{"compound": "YAlCO", "space_group": "P63mc", "method": "DFT-r2SCAN", "max. EO coefficient rij [pm/V]": 8.44, "largest EO figure of merit n³r [pm/V]": 111, "highest n³r normalized by the relative permittivity in the field direction [pm/V]": 7.58}
{"compound": "Zn2GeTe4", "space_group": "I-42m", "method": "r2SCAN and r2SCAN+rVV10", "max. EO coefficient rij [pm/V]": 8.07, "largest EO figure of merit n³r [pm/V]": 238, "highest n³r normalized by the relative permittivity in the field direction [pm/V]": 20.4}
{"compound": "GaZn2O2N", "space_group": "Cmc21", "method": "DFT-r2SCAN", "max. EO coefficient rij [pm/V]": 1.18, "largest EO figure of merit n³r [pm/V]": 12.2, "highest n³r normalized by the relative permittivity in the field direction [pm/V]": 1.15}